Compound & Symmetry & Case & Theory & Remark & Result \\
\hline
HgCdTeS & R3m & - & r2SCAN+rVV10 & - & bulk modulus B 50 GPa \\
SrSn3Br8 & R-3m & - & r2SCAN+rVV10 & - & ab-plane effective electron mass 0.44 m_e; electron m* (∥ c) 11 m_e \\
Cd2OTe & I-42d & biaxially strained by +3% in the (001) plane & r2SCAN meta-GGA & - & lowest optical phonon frequency at Γ (imaginary shown as negative) 44.08 cm⁻¹ \\
Al3CoTi2 & R-3m & - & MS-PBEl & - & near-Fermi-level density of states (DOS, window half-width ≈ 0.2 eV) 0.876 states/eV per atom \\
HgTl6Br8 & R-3 & - & r2SCAN+rVV10 & without LO-TO splitting & top zone-centre optical mode 132 cm⁻¹ \\
Pt8Pd7Y4 & P4/m & - & r2SCAN meta-GGA & - & formation enthalpy -0.76 eV/atom \\
BiB3S6 & P1 & - & r2SCAN meta-GGA & - & C45 -4.1 GPa; C46 0.5 GPa; C56 0.9 GPa \\
C4H20Cl4CoN2O4 & P-1 & - & r2SCAN+U+rVV10 & - & Co magnetic moment 2.62 μB \\